Simulation summary

- Ge4SeS3 [Pm]: r²SCAN+rVV10 and r²SCAN mean electronic permittivity 12.35
- Sc2Ge2O7 [Fd-3m]: r2SCAN mean electronic permittivity 4.40
- Cu2GeS3 [Cmc21]: r2SCAN mean electronic permittivity 10.25
- Sc3SbO7 [C2221]: r2SCAN mean electronic permittivity 4.39
- BaZnO2 [P3121]: r2SCAN mean electronic permittivity 3.90, mean static permittivity 13.4, mean polar phonon 51 meV, mean phonon 31 meV
- SrCa3Sn2 [Pmc21]: r2SCAN mean electronic permittivity 13.58
- stannite Ag2CdSnS4: r²SCAN+rVV10 and r²SCAN mean electronic permittivity 6.94